First-principles data

formula  symmetry  case  theory  remark  result
CdK$_6$Te$_4$  P6$_3$mc, #186  -  r²SCAN+rVV10  -  u$_{rms}$,∥c(K, 298 K) 0.209 Å; √⟨u_⊥c²⟩ of K at 298 K 0.175 Å; u$_{rms}$,∥c(Cd, 298 K) 0.170 Å; √⟨u_⊥c²⟩ of Cd at 298 K 0.138 Å; u$_{rms}$,∥c(Te, 298 K) 0.178 Å; √⟨u_⊥c²⟩ of Te at 298 K 0.145 Å
NaAlNbP$_3$O$_{12}$  R3c, #161  -  r2SCAN meta-GGA  -  energy spacing of the two uppermost valence bands 0.09 eV
Sn$_2$Zn$_2$SbP$_3$  C2, #5  -  r²SCAN+rVV10  -  crystallographic density D$_x$ 4.98 g/cm^3; energy relative to competing phases 32 meV/atom; atomisation energy per atom 3.15 eV per atom
Co$_7$Fe$_3$  C2/m, #12  -  r²SCAN+rVV10  -  E$_{form}$ -0.12 eV per atom
NaCuS$_2$O$_8$  C2/m, #12  -  r2SCAN meta-GGA  -  minimum S–O interatomic distance 1.44 Å; minimum Cu–O interatomic distance 1.94 Å; minimum Na–O interatomic distance 2.39 Å
amorphous Ti–Nb–Hf–O (22.3 at.% Ti, 6.1 at.% Nb, 3.9 at.% Hf and 67.7 at.% O)  -  -  r²SCAN+rVV10  a learned potential made the glass; this method failed its lab check; its conductivities tend to be low  κ$_{AF}$ at 100 K 0.464 W/(m K); κ$_{AF}$ at 150 K 0.678 W/(m K); κ$_{AF}$ at 200 K 0.836 W/(m K); κ$_{AF}$ at 250 K 0.951 W/(m K); κ$_{AF}$ at 400 K 1.14 W/(m K); κ$_{AF}$ at 500 K 1.20 W/(m K)
V$_4$C$_2$Si  Cmcm, #63  Sb$_{\mathrm{Si}}$ defect, 1 out of 6  r²SCAN+D3(BJ)  -  substitution energy E$_{sub}$ 2.12 eV
PbTi3O7  P21/m  -  GGA-PBEsol  -  E$_{form}$ -2.83 eV per atom
Zr$_3$O  R-3c, #167  -  r2SCAN meta-GGA  -  plasma frequency 2.1 eV; root-mean-square Fermi velocity 0.31 ×10⁶ m/s; Allen–Dynes logarithmically averaged phonon energy 18 meV; coupling-weighted RMS phonon energy 23 meV; Eliashberg function moment 2∫ω α²F(ω) dω 120 meV²; λ-weighted median phonon energy 19 meV
SnAg$_2$La$_8$  C2/m, #12  -  r2SCAN meta-GGA  -  C11 54.3 GPa; C12 27.0 GPa; C13 33.4 GPa; C22 50.4 GPa; C23 26.9 GPa; C33 66.6 GPa
GaPt$_{12}$Hf$_3$  P4/mmm, #123  -  r2SCAN meta-GGA  -  reflectance at 450 nm 59 %; reflectance at 550 nm 57 %; reflectance at 633 nm 61 %; reflectance at 650 nm 60 %
ZnGa2SiAs4  I-42m  Cr on Zn's site  HSE06 hybrid DFT  -  E(1+/0) - E$_{VBM}$ 0.14 eV; E$_{CBM}$ - E(1+/0) 1.54 eV; E(0/1−) - E$_{VBM}$ 1.19 eV; E$_{CBM}$ - E(0/1−) 0.49 eV
Au$_2$Co$_2$O$_5$  C2/m, #12  -  r²SCAN+U  -  crystallographic density D$_x$ 9.22 g/cm^3; energy relative to competing phases 55 meV/atom; electronic DOS g(E$_F$) 0.15 per eV per atom
β-sodium gallate  -  -  r2SCAN meta-GGA  -  K$_0$ 82 GPa
CoH$_{10}$As$_4$O$_{16}$  P-1, #2  -  r²SCAN+U+rVV10 shifted to the HSE06 gap  -  n$_∞$ 1.66; ε$_{inf}$ 2.76; refractive index at 589 nm 1.68; zero-frequency electronic birefringence Δn(0) 0.072; birefringence at a wavelength of 589 nm 0.074; Abbe coefficient 51
VRb$_3$Te$_2$S$_2$  Fmm2, #42  -  r²SCAN+rVV10  -  electron effective mass along b 0.83 mₑ; electron effective mass along a 1.8 mₑ; electron effective mass along c 2.1 mₑ
Pa$_2$AsON  P3m1, #156  -  r2SCAN meta-GGA  -  magnitude of e²qQ/h at the O site 0.152 MHz; highest O NQR frequency 0.046 MHz; V$_{zz}$(N) -0.80 ×10²¹ V/m²; nitrogen electric field gradient (EFG) asymmetry parameter 0.00; magnitude of e²qQ/h at the N site 0.396 MHz; highest N NQR frequency 0.297 MHz
CaAu$_{1.5}$Cu$_{0.5}$Si$_2$  I4/mmm, #139  randomly mixed alloy  r2SCAN meta-GGA  -  mean nearest-neighbor Cu–Si bond distance 2.46 Å; mean nearest-neighbor Au–Si bond distance 2.54 Å
AlCaAsO  P6$_3$mc, #186  -  r2SCAN meta-GGA  -  u$_{rms}$,∥c(O, 298 K) 0.081 Å; √⟨u_⊥c²⟩ of O at 298 K 0.096 Å
CuPtSc  Cmcm, #63  -  r2SCAN meta-GGA  -  C44 52.6 GPa; C55 54.0 GPa; C66 70.9 GPa
AuNaS$_4$O$_{14}$  P2$_1$/c, #14  -  r2SCAN meta-GGA  -  K$_0$ 17 GPa
Tl3AsSe3  R3m  -  r²SCAN+rVV10  -  mean net atomic charge of Tl from Bader analysis 0.51 e; mean net atomic charge of As from Bader analysis 0.46 e; mean net atomic charge of Se from Bader analysis -0.66 e
C15 Mo$_2$Zr  Fd-3m, #227  -  rev-vdW-DF2  -  C33 263 GPa; C44 64.1 GPa; C66 64.1 GPa
Cu$_2$NiFe  P4mm, #99  -  r2SCAN meta-GGA  -  magnetization M 0.88 μB per atom